Calculations on AuCaRbS2 (space group No. 67) with vdW-DF-C09 (remark: doubtful: it relaxed to a cell whose proportions differ from the given one's by over 8%) yield a unit-cell volume of 554.5 Å³ and a number of formula units Z of 4.

With r2SCAN, we obtain for tetragonal lithium manganese dioxide (space group No. 141) a unit cell volume of 293.1 Å³, a number of formula units Z of 8 and a volume per atom of 9.160 Å³.

With BEEF-vdW, we obtain for SnCdPb2S4 (space group No. 25) a unit cell volume (Z = 1) of 205.5 Å³ and a volume per atom of 25.69 Å³.

With r²SCAN+rVV10, we obtain for KHS (potassium sulfhydrate) (space group No. 160) a unit cell volume (hexagonal axes, 9 atoms) of 201.4 Å³.